Simulation summary

Formula	Space group	Functional	Remark	Result
Hf9InAl2	P4/mmm	r2SCAN	-	energy above the hull (EAH) 11 meV atom⁻¹; cohesive energy 5.79 eV atom⁻¹; density of states at the Fermi level 0.78 per eV per atom; γ_band 22.1 mJ/(mol K²); density 11.92 g/cm^3; formation energy with SOC -0.221 eV atom⁻¹
rhombohedral AuPdCaBa	R3m	r2SCAN	-	energy above the hull (EAH) 74 meV atom⁻¹; cohesive energy 3.58 eV atom⁻¹; density of states at the Fermi level 0.44 per eV per atom; γ_band 4.12 mJ/(mol K²); density 6.89 g/cm^3; formation energy with SOC -0.658 eV atom⁻¹
hexagonal GaNbHfC	P-6m2	PBEsol+DMFT	-	coefficient of the T-linear term in the electronic heat capacity 2.744 mJ/(mol K²)
hexagonal Ir3TaCa2	P6_3/mmc	r2SCAN	-	energy above the hull (EAH) 0.0 meV atom⁻¹; cohesive energy 6.20 eV atom⁻¹; density of states at the Fermi level 0.51 per eV per atom; γ_band 7.14 mJ/(mol K²); density 12.48 g/cm^3; formation energy with SOC -0.615 eV atom⁻¹
BaCu6Te6S	P2	r2SCAN	-	energy above the hull (EAH) 21 meV atom⁻¹; cohesive energy 3.40 eV atom⁻¹; density of states at the Fermi level 0.03 per eV per atom; γ_band 1.1 mJ/(mol K²); density 6.56 g/cm^3; formation energy with SOC -0.399 eV atom⁻¹
orthorhombic CuLaBaSe2S	Cmcm	r²SCAN+rVV10	-	vibrational entropy S_vib at T = 50 K 34.8 J/(mol K); vibrational entropy S_vib at T = 100 K 95.4 J/(mol K); vibrational entropy S_vib at T = 200 K 182.4 J/(mol K); vibrational entropy S_vib at T = 298 K 238.8 J/(mol K); vibrational entropy S_vib at T = 600 K 341.4 J/(mol K); vibrational entropy S_vib at T = 1000 K 417.0 J/(mol K)
monoclinic FeYF5	C2/c	a learned potential, harmonic, at constant volume, without any electrons' part, on a structure that the potential relaxed and DFT didn't	-	harmonic phonon heat capacity at 298 K calculated with a machine-learned potential 149.8 J/(mol K)
tetragonal Ni12TiSi3	P4/mmm	r2SCAN	-	energy above the hull (EAH) 5 meV atom⁻¹; cohesive energy 5.10 eV atom⁻¹; density of states at the Fermi level 0.46 per eV per atom; γ_band 17.3 mJ/(mol K²); density 8.16 g/cm^3
MoFe2Pt	I-4m2	PBEsol+DMFT	-	coefficient of the T-linear term in the electronic heat capacity 33.964 mJ/(mol K²)
orthorhombic ZnRhRuZr	Pmmm	r2SCAN	-	energy above the hull (EAH) 34 meV atom⁻¹; cohesive energy 5.33 eV atom⁻¹; density of states at the Fermi level 0.49 per eV per atom; γ_band 4.60 mJ/(mol K²); density 9.85 g/cm^3
cubic Ir2AgS4	Fd-3m	r2SCAN	-	energy above the hull (EAH) 20 meV atom⁻¹; cohesive energy 4.56 eV atom⁻¹; density of states at the Fermi level 0.75 per eV per atom; γ_band 12.39 mJ/(mol K²); density 7.94 g/cm^3; formation energy with SOC -0.442 eV atom⁻¹
4Hc-TaSe2	P63mc	r²SCAN+rVV10	-	heat capacity Cv at 50 K 21.0 J/(mol K); heat capacity Cv at 100 K 47.7 J/(mol K); heat capacity Cv at 200 K 66.0 J/(mol K); heat capacity Cv at 298 K 70.5 J/(mol K)
tolovkite (IrSbS)	-	r2SCAN	-	lowest optical phonon frequency at Γ (imaginary shown as negative) 109.6 1/cm; average linear CTE at 300 K 6.433 ppm/°C; overall Grueneisen parameter (T = 300 K) 1.465; molar heat capacity at constant pressure and 300 K 68.40 J/(mol K); third-law entropy at 298.15 K 83.79 J/(mol K)
amorphous Ge33Te45Se22	-	r²SCAN+rVV10	a learned potential made the glass	vibrational entropy at 300 K 5.38 k_B per atom; zero point energy EZP 22.9 meV atom⁻¹
orthorhombic GaInN2	Pna2_1	r²SCAN, harmonic	-	upper bound over lower bound of the lowest forbidden phonon frequency range (DFT-r2SCAN, 1 if there is none) 1.64; r2SCAN ZPE 69.7 meV atom⁻¹; r2SCAN vibrational entropy at 298 K 76.8 J/(mol K)
monoclinic CdCu2SiSeS3	Cm	r2SCAN	-	vibrational entropy S_vib at T = 50 K 34.4 J/(mol K); vibrational entropy S_vib at T = 100 K 92.0 J/(mol K); vibrational entropy S_vib at T = 200 K 186.4 J/(mol K); vibrational entropy S_vib at T = 298 K 254.4 J/(mol K); vibrational entropy S_vib at T = 600 K 385.6 J/(mol K); vibrational entropy S_vib at T = 1000 K 486.4 J/(mol K)